Computed values

* trigonal VPt₂Te₆ [P3̄m1, #164]: rev-vdW-DF2 unit cell volume (Z = 1) 229.9 Å³, volume per atom 25.55 Å³
* rhombohedral CaGeF₆ [R3̄m, #166]: PBEsol conventional cell volume (hexagonal axes) 278.8 Å³, number of atoms in the cell 24
* triclinic Cd₅HgSeTe₅ [P1, #1]: PBEsol conventional cell volume 400.4 Å³, number of atoms in the cell 12
* Sb2Se2Te [R3m]: PBEsol+D3(BJ) unit cell volume (hexagonal axes) 405.9 Å³, number of formula units Z 3
* rhombohedral La₂AsBi [R3̄m, #166]: optB88-vdW volume of the conventional unit cell (hexagonal axes) 396.2 Å³, number of atoms in the cell 12, volume per atom 33.02 Å³
* orthorhombic CuAlSSe [I2₁2₁2₁, #24]: r²SCAN unit cell volume 318.3 Å³, number of formula units Z 4
* tetragonal ScAg₂ [I4/mmm, #139]: rev-vdW-DF2 unit cell volume (6 atoms) 110.8 Å³
* 1T-TiTe2 [P-3m1]: optB88-vdW conventional cell volume (3 atoms) 82.50 Å³